Computed values

compound; space group; theory; result
chalcopyrite GaLiSe2; -; PET-OMat-S+D3(BJ) (machine-learned potential); "cell volume V 364.6 Å³; number of formula units Z 4"
NiPd2Sn4; R-3m; PBEsol; "unit cell volume (hexagonal axes) 417.7 Å³; number of atoms in the cell 21; volume per atom 19.89 Å³"
LiLaTe2; P-3m1; AM05; "unit cell volume 124.0 Å³; number of formula units Z 1; volume per atom 31.01 Å³"
CHfInZr; P-6m2; r2SCAN; "unit cell volume (8 atoms) 143.8 Å³; volume per atom 17.97 Å³"
NbV2Se4Te2; P3m1; rev-vdW-DF2; "volume of the conventional unit cell 205.0 Å³; number of formula units Z 1; volume per atom 22.78 Å³"
BiNa2Se4Y; P2/m; PBEsol; conventional cell volume (8 atoms) 205.6 Å³
Ag2AlGe3Sn3; Pmma; r2SCAN; "unit cell volume 1786 Å³; number of atoms in the cell 72; volume per atom 24.81 Å³"
TiWAs; P-62m; PBEsol; unit cell volume (9 atoms) 137.4 Å³
Mn7Pd9; I4/mmm; HSE06; "volume of the conventional unit cell (32 atoms) 488.6 Å³; volume per atom 15.27 Å³"
Nb2Ta; Cmcm; HSE06; volume of the unit cell (12 atoms) 215.3 Å³
Li4PdZnGe2; P-4m2; r2SCAN; "volume of the unit cell 111.3 Å³; number of atoms in the cell 8"
BLaPd3; Pm-3m; r2SCAN; "volume of the unit cell 84.73 Å³; number of atoms in the cell 5"